DFT results

tetragonal BaZnGa3 [I-4m2, no. 119]; r2SCAN (remark: metallic, and in good metals electrons carry most of the heat); electronic thermal conductivity by Wiedemann Franz at 300 K 29 W/(m K); bulk over shear modulus 1.54; longitudinal sound speed 4.02 km/s; transverse sound speed 2.38 km/s; mean sound speed 2.63 km/s; Debye temperature 279 K; minimum lattice thermal conductivity 0.62 W/(m K)
cubic Ag2TiIn [Fm-3m, no. 225]; r2SCAN (remark: metallic, and in good metals electrons carry most of the heat); electronic thermal conductivity by Wiedemann Franz at 300 K 26 W/(m K); bulk over shear modulus 4.28; longitudinal sound speed 3.95 km/s; transverse sound speed 1.67 km/s; mean sound speed 1.89 km/s; Debye temperature 214 K; minimum lattice thermal conductivity 0.59 W/(m K)
monoclinic BaPtAs2 [P2/m, no. 10]; r²SCAN+rVV10 (remark: metallic, and in good metals electrons carry most of the heat); electronic thermal conductivity by Wiedemann Franz at 300 K (PBEsol) 24 W/(m K); bulk over shear modulus 2.09; longitudinal sound speed 3.67 km/s; transverse sound speed 1.98 km/s; mean sound speed 2.21 km/s; Debye temperature 225 K; minimum lattice thermal conductivity 0.50 W/(m K)
cubic YMgCu4 [F-43m, no. 216]; r2SCAN (remark: metallic, and in good metals electrons carry most of the heat); electronic thermal conductivity by Wiedemann Franz at 300 K 55 W/(m K); bulk over shear modulus 2.09; longitudinal sound speed 5.04 km/s; transverse sound speed 2.73 km/s; mean sound speed 3.04 km/s; Debye temperature 364 K; minimum lattice thermal conductivity 0.95 W/(m K)
Ti3P-type Ta3Si, at 300 K; r2SCAN (remark: metallic, and in good metals electrons carry most of the heat; the lattice part leaves out scattering by electrons, so may be too high); electronic thermal conductivity by Wiedemann Franz at 300 K (PBEsol) 5.5 W/(m K); lattice thermal conductivity (a) 11 W/(m K); lattice thermal conductivity (b) 11 W/(m K); lattice thermal conductivity (c) 13 W/(m K)
orthorhombic LiN [Immm, no. 71]; r2SCAN (remark: metallic, and in good metals electrons carry most of the heat); electronic thermal conductivity by Wiedemann Franz at 300 K 33 W/(m K); bulk over shear modulus 1.40; longitudinal sound speed 8.35 km/s; transverse sound speed 5.05 km/s; mean sound speed 5.59 km/s; Debye temperature 801 K; minimum lattice thermal conductivity 2.4 W/(m K)
tetragonal LaCo2B2 [I4/mmm, no. 139]; r2SCAN (remark: metallic, and in good metals electrons carry most of the heat); electronic thermal conductivity by Wiedemann Franz at 300 K 32 W/(m K); bulk over shear modulus 1.65; longitudinal sound speed 6.10 km/s; transverse sound speed 3.53 km/s; mean sound speed 3.92 km/s; Debye temperature 494 K; minimum lattice thermal conductivity 1.3 W/(m K)
orthorhombic SrMgPd [Pnma, no. 62]; r2SCAN (remark: metallic, and in good metals electrons carry most of the heat); electronic thermal conductivity by Wiedemann Franz at 300 K 53 W/(m K); bulk over shear modulus 2.17; longitudinal sound speed 3.86 km/s; transverse sound speed 2.07 km/s; mean sound speed 2.31 km/s; Debye temperature 235 K; minimum lattice thermal conductivity 0.52 W/(m K)
tetragonal Y3Cu2Ag [P4/mmm, no. 123]; r2SCAN (remark: metallic, and in good metals electrons carry most of the heat); electronic thermal conductivity by Wiedemann Franz at 300 K 32 W/(m K); bulk over shear modulus 2.15; longitudinal sound speed 4.34 km/s; transverse sound speed 2.32 km/s; mean sound speed 2.60 km/s; Debye temperature 277 K; minimum lattice thermal conductivity 0.64 W/(m K)
cubic RhPtZn2 [Fm-3m, no. 225]; r2SCAN (remark: metallic, and in good metals electrons carry most of the heat); electronic thermal conductivity by Wiedemann Franz at 300 K 220 W/(m K); bulk over shear modulus 2.52; longitudinal sound speed 4.84 km/s; transverse sound speed 2.47 km/s; mean sound speed 2.77 km/s; Debye temperature 345 K; minimum lattice thermal conductivity 0.95 W/(m K)